Crystal & Space group & System & Method & Result \\
\hline
cesium uranate & Cmmm & +2% uniaxial strain along [100] & GGA-PBEsol & mean atomic volume 26.4 Å^3/atom \\
O4PtSr2 & Imma & - & PET-MAD-S 1.6 (machine-learned potential) & min. optical phonon freq. at Γ (imag. as negative) 60.64 cm^-1 \\
K2O6OsTl2 & C2/m & - & r²SCAN & calculated minimum direct band gap with spin-orbit coupling 0.67 eV \\
AsAuBa5 & P21/m & - & r2SCAN+rVV10 & shortest Ba–As bond length 3.20 Å; shortest Ba–Au bond length 3.22 Å \\